Cr2Ni9Ge (P4/mmm) by DFT (r2SCAN) → energy above hull (E_hull) 22 meV per atom, cohesive energy (E_coh) 4.45 eV atom⁻¹, D(EF) 1.02 per eV per atom, band-structure Sommerfeld coefficient γ_band 28.9 mJ/(mol K²), density 8.88 g/cm³
Ni8As (I4/mmm) by DFT (r2SCAN) → energy above hull (E_hull) 46 meV per atom, cohesive energy (E_coh) 4.49 eV atom⁻¹, D(EF) 0.89 per eV per atom, band-structure Sommerfeld coefficient γ_band 18.81 mJ/(mol K²), density 9.29 g/cm³
Hf4Ru3Pd (Pmmm) by DFT (r2SCAN) → energy above hull (E_hull) 57 meV per atom, cohesive energy (E_coh) 6.82 eV atom⁻¹, D(EF) 0.63 per eV per atom, band-structure Sommerfeld coefficient γ_band 11.92 mJ/(mol K²), density 13.6 g/cm³, E_form (SOC) -0.770 eV atom⁻¹
Sc6SnSb5 (C2/m) by r2SCAN+rVV10 → energy above hull (E_hull) 47 meV per atom, cohesive energy (E_coh) 4.58 eV atom⁻¹, D(EF) 0.22 per eV per atom, band-structure Sommerfeld coefficient γ_band 6.1 mJ/(mol K²), density 5.48 g/cm³, E_form (SOC) -1.022 eV atom⁻¹